We ran an optimally tuned hybrid (PBE-based, with a spin-orbit correction) on ferroelectric LiTaO3 [R3c] and found that its theoretical smallest vertical gap minus fundamental gap at the optimally tuned hybrid level is 0.02 eV.

We ran DFT-PBEsol on the zirconium silicide Zr10Si7 [P-31m, No. 162] and found that its DOS within ~0.4 eV of E_F is 0.599 states/eV per atom.

When W2Mo2Mn intermetallic [Cmme, No. 67] is calculated with DFT-r2SCAN, the volume is 15.5 Å³/atom.

When the magnesium cobalt fluoride MgCoF6 [R-3, No. 148] is calculated with r²SCAN+U, the per-atom electron population of the occupied Co(3d) states is 6.6, the occupied Co 3d band center relative to the valence band maximum is -3.52 eV, the per-atom electron population of the occupied F(2p) states is 5.6 and the occupied F 2p band center relative to the valence band maximum is -2.09 eV.

We ran r²SCAN+U on hexagonal silver nickelate [P63/mmc, No. 194] and found that its mean Ag Bader volume is 17.1 Å^3, its mean Ni Bader volume is 7.7 Å^3 and its mean O Bader volume is 10.6 Å^3.

When CsH3Se2O8 [P21/c, No. 14] is calculated with DFT-r2SCAN, the volume is 15.2 Å³/atom.

We ran r²SCAN with HSE06 band edges on a substitutional zirconium impurity at the strontium site in cubic strontium titanate [Pm-3m, No. 221] (at the allowed chemical potentials that minimize its formation energy) (remark: further charges may be stable; The perfect crystal gains by a distortion that a defect or a carrier set off in another calculation, so it is probably unstable at 0 K, and these numbers are for the undistorted form) and found that its formation energy ΔE_f with the Fermi level at the center of the bandgap is -2.02 eV.

We ran r²SCAN+rVV10 on BaAu2SiSeS3 [P1] and found that its B_0 is 37 GPa.

We ran optPBE-vdW on Ga3In3As5Sb [Pmm2, No. 25] and found that its theoretical HOMO-LUMO gap is 0.000 eV.

We ran r²SCAN+rVV10 on the yttrium telluride Y3Te4 [C2/m, No. 12] and found that its spectral width of the hyperbolic regime is 0.00 eV and its average imaginary part of the interband relative permittivity (800–2500 nm) is 1.8.

We ran r²SCAN+U on MoSrAsO6 [P312, No. 149] and found that its Pugh ratio (K/G) is 2.37, its compressional wave velocity is 5.91 km/s, its transverse acoustic velocity is 3.07 km/s, its v_m is 3.43 km/s, its Debye temperature is 430 K and its minimum lattice thermal conductivity is 1.2 W m-1 K-1.

We ran HSE06, on the structure from r²SCAN+U, of the electrons alone, at long wavelengths on the manganese palladium oxide Mn2PdO6 [Pbcn, No. 60] and found that its HSE06 refractive index is 3.051 and its HSE06 birefringence is 0.176.

We ran r²SCAN+U on CaV2O(PO4)2 [Pnma] and found that its root-mean-square displacement of calcium atoms along a at 298 K is 0.085 Å, its rms displacement of Ca along the b axis at 298 K is 0.079 Å, its r.m.s. amplitude of thermal vibration of Ca along the c-axis at T = 298 K is 0.122 Å, its root-mean-square displacement of vanadium atoms along a at 298 K is 0.064 Å, its rms displacement of V along the b axis at 298 K is 0.062 Å and its r.m.s. amplitude of thermal vibration of V along the c-axis at T = 298 K is 0.073 Å.

When Rb2NaNbSe4 [Fddd] is calculated with r²SCAN+rVV10, the hole effective mass along a is 1.9 m_e, the m_h* along b is 2.1 m_e and the c-axis hole effective mass is 33 m_e.

We ran DFT-r2SCAN on MnCo5 [Cmmm] and found that its average imaginary part of the interband relative permittivity (800–2500 nm) is 25.

We ran DFT-HSE06 on the sodium nickel zirconium fluoride NaNiZr2F11 [C2/m, No. 12] and found that its magnitude of the largest Ni magnetic moment within atomic spheres is 1.78 μB.